Simulation summary

cubic LiZrPdGa (space group F-43m)
functional: DFT (LDA)
unit cell volume: 238.5 Å³
number of atoms in the cell: 16

trigonal GeSi5 (space group P3m1)
functional: SCAN+rVV10
unit cell volume (Z = 1): 121.6 Å³
volume per atom: 20.27 Å³

monoclinic SnGeO4 (space group P21/c)
functional: rigid-ion Morse (force field)
unit cell volume: 127.4 Å³
number of formula units Z: 2

Sb2RuFeO6 (space group Cm)
functional: MACE-MPA-0 (machine-learned potential)
remark: doubtful: it relaxed to a cell whose proportions differ from the given one's by over 8%
unit cell volume (Z = 2): 291.3 Å³
volume per atom: 14.56 Å³

rhombohedral Ni2Be3B (space group R-3m)
functional: DFT (r2SCAN)
unit cell volume (hexagonal axes, 18 atoms): 139.7 Å³
volume per atom: 7.760 Å³

rhombohedral FrRb2Ag3Sb2 (space group R-3m)
functional: MS0
unit cell volume (hexagonal axes, 24 atoms): 856.2 Å³

tetragonal SrIn4Ge3 (space group P4/mmm)
functional: DFT (r2SCAN)
unit cell volume: 207.4 Å³
number of formula units Z: 1
volume per atom: 25.92 Å³

rhombohedral TiTaO4 (space group R-3m)
functional: CHGNet 0.3.0 (machine-learned potential)
unit cell volume (hexagonal axes): 180.3 Å³
number of atoms in the cell: 18

tetragonal AlCo (space group P4/mmm)
functional: DFT (LDA)
unit cell volume (2 atoms): 21.92 Å³

hexagonal Nb2CS2 (space group P63/mmc)
functional: DFT-PBE
unit cell volume: 183.6 Å³
number of atoms in the cell: 10

monoclinic KMgCuSe2 (space group P2/c)
functional: DFT (r2SCAN)
unit cell volume: 263.0 Å³
number of atoms in the cell: 10

rhombohedral ordered Mg1.5Zn0.5GeO4 (space group R-3m)
functional: WC
unit cell volume (hexagonal axes): 433.7 Å³
number of atoms in the cell: 42